First-principles data

compound & symmetry & theory & result \\
\hline
monoclinic Hf2 O7 Sc2 & C2/m & r2SCAN & effective mass of holes in the [10−1] direction 1.7 m0; b-axis hole effective mass 4.0 m0; hole mass mh at 12 degrees from [101] 8.4 m0 \\
V25O32 & P1 & r²SCAN+U & effective mass of holes in the [01−1] direction 18 m0 \\
RbTiI3 & P1 & r²SCAN+U+rVV10 & hole effective mass along a 2.0 m0 \\
monoclinic Ba1 Se12 Sr3 Zr4 & Pm & r²SCAN+rVV10 & hole effective mass mh* at 2° from the (100) normal 0.31 m0; b-axis hole effective mass 0.48 m0; hole eff. mass (2° from c) 1.6 m0 \\